First-principles data

Within r2SCAN+D3(BJ), InPS [C2/m] is found to have a volume of the unit cell (12 atoms) of 299.1 Å³ and a volume per atom of 24.93 Å³.
Ga2PBr [R3m] was studied in rev-vdW-DF2, where its unit cell volume (hexagonal axes, 12 atoms) equals 318.1 Å³.